Computed values

Formula & Space group & Method & Result \\
\hline
In₃Te₄ & #12 & r2SCAN & conventional cell volume (Z = 2) 443.2 Å³; volume per atom 31.66 Å³ \\
Zr₂HfScN₄ & #10 & PBEsol & conventional cell volume 92.11 Å³; number of formula units Z 1 \\
Li₄Br₃Cl & #221 & PBEsol & conventional cell volume 151.7 Å³; number of formula units Z 1 \\
Bi2O2Se & I4/mmm & PBEsol & conventional cell volume (10 atoms) 182.3 Å³ \\